First-principles data

DFT-PBEsol run on hexagonal Sc2TeSeH2 (P-6m2) (remark: without LO-TO splitting) finished: highest zone-center phonon frequency = 994 cm⁻¹
DFT-r2SCAN run on monoclinic GaAl2N3 (Cc) finished: elastic constant (C44) = 108 GPa, elastic constant (C55) = 108 GPa, elastic constant (C66) = 145 GPa, elastic constant (C15) = 52.8 GPa, elastic constant (C25) = -52.6 GPa, elastic constant (C35) = -0.5 GPa
DFT-r2SCAN run on orthorhombic ScTa2Ru (Immm) finished: states at the Fermi level per eV per atom of its element (Sc 3d) = 0.40, states at the Fermi level per eV per atom of its element (Ta 5d) = 0.82, states at the Fermi level per eV per atom of its element (Ru 4d) = 0.32
r2SCAN+rVV10 run on C16H12CdO5 (P2/c) finished: energy above hull = 156 meV/atom, cohesive energy = 5.25 eV/atom, density = 2.01 g/cm³
DFT-r2SCAN run on orthorhombic Hf3Pt5 (Pbam) finished: volume = 17 Å³ per atom
DFT-r2SCAN run on tetragonal Nb4SiBi2 (I4/mcm) finished: elastic constant (C11) = 184 GPa, elastic constant (C12) = 65.0 GPa, elastic constant (C13) = 81.3 GPa, elastic constant (C33) = 277 GPa, elastic constant (C44) = 77.2 GPa, elastic constant (C66) = 71.8 GPa
DFT-r2SCAN run on tetragonal Ag4ZnSn (P4/mmm) finished: states at the Fermi level per eV per atom of its element (Ag 4d) = 0.036, states at the Fermi level per eV per atom of its element (Zn 3d) = 0.004, states at the Fermi level per eV per atom of its element (Sn 5s) = 0.084, states at the Fermi level per eV per atom of its element (Sn 5p) = 0.40
DFT-r2SCAN run on orthorhombic PdSbS (Pca21) finished: states at the Fermi level = 0.52 per eV per atom